Pd₅GaP (space group P4/mmm), (101)-oriented surface, top layer Pd, then Pd and GaP by r2SCAN => E_vac − EF 4.55 eV
LaTaRu₂ (space group P4/mmm) by r2SCAN => avg. Bader vol. (La) 20.4 Å3, avg. Bader vol. (Ta) 13.3 Å3, avg. Bader vol. (Ru) 20.5 Å3